Calculated properties

r²SCAN predicts that Be3(AsO4)2·2H2O in C2/c has a number of 1s electrons per hydrogen atom in filled states of 0.4, a normalized first moment of the occupied H 1s projected density of states about the VBM of -6.83 eV, a number of 4s electrons per arsenic atom in filled states of 0.6, a normalized first moment of the occupied As 4s projected density of states about the VBM of -8.44 eV, a number of 4p electrons per arsenic atom in filled states of 1.2 and a normalized first moment of the occupied As 4p projected density of states about the VBM of -4.61 eV.
r²SCAN gives CeEr3S6 in P21/m a number of 5d electrons per cerium atom in filled states of 1.7, a number of 4f electrons per cerium atom in filled states of 1.2, a normalized first moment of the occupied Ce 4f projected density of states about the VBM of -0.24 eV, a number of 5d electrons per erbium atom in filled states of 1.8, a number of 3p electrons per sulfur atom in filled states of 4.7 and a normalized first moment of the occupied S 3p projected density of states about the VBM of -3.05 eV.